Calculated properties

Calculations on C3H10HgI3N (space group P2_1/c) with r2SCAN+rVV10 yield a mh* along c of 3.5 m0 and a hole eff. mass (b direction) of 3.5 m0.